Computed values

With r²SCAN + SOC, we obtain for positive charge carriers (holes) in CaPdBN [P4/nmm] (remark: The undoped crystal's own electrons and holes change the coefficient by 10 μV/K or more up to 10²⁰ per cm³ at 300 K, up to 10²¹ at 600 K and up to 10²¹ at 900 K, and the second set's often at heavier doping and lower temperature too. Those values, of which some even have their sign reversed, hang on the overlap, and on giving electrons and holes the same relaxation time. r2SCAN can close a real gap. HSE06 gives these bands no gap) a Seebeck coefficient at 600 K and a carrier concentration of 1e+18 cm⁻³ of -8 uV/K, a Seebeck coefficient at 600 K and a carrier concentration of 1e+19 cm⁻³ of -7 uV/K, a Seebeck coefficient at 600 K and a carrier concentration of 1e+20 cm⁻³ of 3 uV/K and a Seebeck coefficient at 600 K and a carrier concentration of 1e+21 cm⁻³ of 55 uV/K.
Experimentally, Nb2O5 (phase not stated) has a formation enthalpy of -1905 kJ/mol (298 K). Calculations on B-niobia [C2/c] (no spin) with r²SCAN+U+rVV10 yield an E_form of -2.97 eV/atom.